First-principles data

| crystal | symmetry | functional | remark | result |
|---|---|---|---|---|
| C9H6O8Pb2 | P-1 | r2SCAN+rVV10 | - | shortest H–O bond length 0.98 angstrom; shortest H–C bond length 1.08 angstrom; shortest C–O bond length 1.25 angstrom; d_NN(C–C) 1.39 angstrom; shortest Pb–O bond length 2.35 angstrom |
| monoclinic Sc2HfZr3N6 | C2/m, No. 12 | r2SCAN | metallic, and in good metals electrons carry most of the heat | bulk/shear modulus ratio 1.42; longitudinal sound velocity v_L 8.09 km/s; transverse sound velocity 4.88 km/s; average sound velocity 5.39 km/s; Debye temp. 707 K; minimal lattice thermal conductivity (k_min) 1.9 W/m-K |
| orthorhombic MoCoP (1 1 2) surface | Pnma, No. 62 | r2SCAN | - | specific surface energy 2.07 J/m^2 |
| triclinic Na2AsPS4 | P1, No. 1 | r2SCAN+D3(BJ) | - | harmonic average of the effective mass of holes over crystal directions 1.298 m_e |